Computed values

monoclinic Ag3GeSe2S2 (C2) / r²SCAN / minimum Ge–S interatomic distance: 2.24 angstrom / minimum Ge–Se interatomic distance: 2.38 angstrom / minimum Ag–S interatomic distance: 2.49 angstrom